Simulation summary

compound  space group  theory  onset of opposite-spin states below the top of the valence band [eV]  E_CBM(opposite spin) − E_CBM [eV]
Co₂Fe₃Sb(PO₄)₆  P1  r2SCAN+U  0.08  0.11
Sc₂CrF₈  C2/m  r2SCAN+U  4.85  0.49
CuCoFeF6  P42nm  r2SCAN+U  1.03  2.40
Na2SrCoV2O8  P21/c  r2SCAN+U  0.17  0.36
C₁₀H₁₄MnO₁₂  C2/c  r2SCAN+U+rVV10  0.52  0.00
KNa₂PuCl₆  R3  r2SCAN+U  1.82  1.69
Ba₂MnIrO₆  Fm3̄m  r2SCAN+U  0.53  2.51
Na6TiCl8  R-3m  r2SCAN+U  3.25  0.68